Simulation summary

When La2RhPd3In2 [P3m1] is calculated with r2SCAN, the Pd 4d electron count per atom (filled states) is 9.3, the occupied Pd 4d band center relative to the Fermi level is -3.11 eV, the In 5s electron count per atom (filled states) is 1.2, the occupied In 5s band center relative to the Fermi level is -5.99 eV, the In 5p electron count per atom (filled states) is 2.0 and the occupied In 5p band center relative to the Fermi level is -2.66 eV.
When Sc3MgCu8 [P3m1] is calculated with r2SCAN, the Sc 3d electron count per atom (filled states) is 2.0, the occupied Sc 3d band center relative to the Fermi level is -2.04 eV, the Cu 3d electron count per atom (filled states) is 9.7 and the occupied Cu 3d band center relative to the Fermi level is -3.26 eV.